Simulation summary

When Ta7Mo [#65] is calculated with DFT-r2SCAN, the formation enthalpy is -0.05 eV atom⁻¹. We ran r2SCAN with HSE06 band edges on Li replacing Ca (Li_{Ca}) in K2NiF4-type C2S [#139] (remark: further charges may be stable) and found that its ZPL (e⁻ capture at q = 0) is 5.20 eV, its Franck–Condon shift for electron capture at charge 0 is 1.15 eV, its mean phonon energy ħω for electron capture at q = 0 is 72 meV, its Huang–Rhys factor S (lower bound, electron capture, q = 0) is 15.9, its classical electron capture barrier for charge state 0 is 3.58 eV and its Eem (radiative e⁻ capture, initial charge 0) is 4.05 eV. We ran DFT-r2SCAN on ZnSn2O2(PO4)2 [#43] and found that its cell volume per atom is 12.5 Å^3/atom. We ran HSE06 with spin–orbit coupling on p-type conduction in dilithium oxalate (Li2C2O4) [#14] and found that its peak relaxation-time-normalized power factor at 300 K is 30 ×10¹⁰ W/(m K² s), its peak relaxation-time-normalized power factor at 600 K is 35 ×10¹⁰ W/(m K² s) and its peak relaxation-time-normalized power factor at 900 K is 33 ×10¹⁰ W/(m K² s). We ran r2SCAN+rVV10 with HSE06 band edges on the Cu(110)/GaTe monolayer junction (remark: this method failed a lab check: a barrier's change between two contacts, against spectra) and found that its n-type barrier height is 0.411 eV and its p-type barrier height is 1.711 eV. When cubic barium tin oxide [#221] is calculated with r2SCAN with spin–orbit coupling, the intrinsic S at 900 K is -685 μV K⁻¹. When Sc2Mg2Ag3 [#166] is calculated with DFT-r2SCAN, the cell volume per atom is 20.5 Å^3/atom. We ran r2SCAN with HSE06 band edges on a F vacancy (V_{F}) in potassium hexafluoroarsenate(V) (KAsF6) [#166] and found that its E_ZPL (hole capture, initial charge 0) is 4.18 eV, its relaxation energy for hole capture in charge state 0 is 2.33 eV, its average phonon energy ⟨ħω⟩ for hole trapping at a defect of charge 0 is 49 meV, its lower limit of the Huang-Rhys parameter for hole capture at q = 0 is 47.9, its classical energy barrier for hole capture by multiphonon emission at charge 0 is 0.37 eV and its emission peak energy for radiative hole capture in charge state 0 is 1.85 eV. When Ni4RhCu4 [#139] is calculated with DFT-r2SCAN, the small-sphere absorption in water over the 400–700 nm range is 17 μm²/μm³ and the small-sphere absorption in water over the 700–1350 nm range is 3.3 μm²/μm³. When La4SbP2Se [#10] is calculated with r2SCAN+rVV10, the La-5d N(EF) per eV per La atom is 0.42, the La-4f N(EF) per eV per La atom is 0.058, the Sb-5s N(EF) per eV per Sb atom is 0.001, the Sb-5p N(EF) per eV per Sb atom is 0.10, the P-3p N(EF) per eV per P atom is 0.056 and the Se-4p N(EF) per eV per Se atom is 0.044. We ran WC on YCo2SiAs [#42] and found that its density of states N(E) averaged over approximately EF ± 0.4 eV is 0.632 states/eV per atom, its spin polarization near EF is 13.14 % and its maximum local spin moment is 0.564 μB. When TlYHgF6 [#149] is calculated with DFT-r2SCAN, the mean Bader effective charge QB of Tl is 0.92 e, the mean Bader effective charge QB of Y is 2.38 e, the mean Bader effective charge QB of Hg is 1.33 e and the mean Bader effective charge QB of F is -0.77 e. When ScNb2N3 [P-1] (no spin) is calculated with DFT-r2SCAN, the cell volume per atom is 11.7 Å^3/atom. We ran r2SCAN+rVV10 on rhombohedral Al2O3(01-12)/tetragonal SnO2(100), lattice match 2 and found that its ideal work of separation is 1.76 J/m², its shortest film–substrate distance is 1.83 angstrom and its interface dipole potential step ΔV is -1.71 eV. When ZnGa2SiAs4 [#121] is calculated with DFT-r2SCAN (remark: without LO-TO splitting), the highest-frequency Γ mode without LO–TO splitting is 385 cm⁻¹. We ran DFT-r2SCAN on Ag3Ga11 [#8] and found that its nearest-neighbour Ga–Ga distance is 2.53 angstrom and its minimum silver–gallium bond distance d_min is 2.60 angstrom. When Sn3MgO4 [#38] is calculated with vdW-DF3-opt2, the cell volume per atom is 17.8 Å^3/atom. We ran DFT-r2SCAN on Sr3Cu2O4Cl2 [#139] and found that its rate of change of the band gap with pressure is 2.1 meV/GPa, its calculated change in band gap per unit volumetric strain is -0.12 eV, its calculated derivative of the smallest direct gap with respect to ln V is -0.75 eV, its d ln M/d ln V is 0.10 and its bulk modulus B is 59.0 GPa. We ran HSE06 with spin–orbit coupling on free carriers (electrons) in CaVSbO6 [#163] and found that its S (600 K, doping 1e+18 cm⁻³) is -669 μV K⁻¹, its S (600 K, doping 1e+19 cm⁻³) is -471 μV K⁻¹, its S (600 K, doping 1e+20 cm⁻³) is -274 μV K⁻¹ and its S (600 K, doping 1e+21 cm⁻³) is -93 μV K⁻¹. Experimentally, Al0.5In0.5N (alloy, wurtzite, P63mc) has an optical gap of 2.56 eV (film, sputtered on sapphire, degenerate n-type 10^20-10^21 cm-3, Burstein-Moss shifted). We ran DFT-HSE06 on InAlN2 [#25] and found that its calculated Eg is 2.00 eV. When FrTcF8 [#129] is calculated with DFT-r2SCAN, the Fr-site Vzz is 18.5 ×10²¹ V/m², the quadrupole asymmetry parameter for francium is 0.00, the Tc-site Vzz is 10.6 ×10²¹ V/m², the quadrupole asymmetry parameter for technetium is 0.00, the Tc NQCC (absolute value) is 33.1 MHz and the highest Tc NQR frequency is 5.51 MHz. When BaPt2Sb2(110) [#12] (9.5 Å thick layer) is calculated with DFT-PBEsol, the E_vac − EF is 3.85 eV. When Na2Cr(CO3)(PO4) [P21/m] is calculated with r2SCAN+U, the mean atomic spin moment of chromium including its induced spin density is 3 μB. When AuCrS2 [#160] is calculated with r2SCAN shifted to the HSE06 gap, the calculated E_onset − Eg is 0.50 eV, the threshold energy for direct absorption of 10 per micrometer is 2.36 eV, the absorption coefficient at 589 nm from direct transitions is 0.00 per μm and the ideal PCE at 0.5 μm absorber thickness (direct transitions only) is 12.9 %.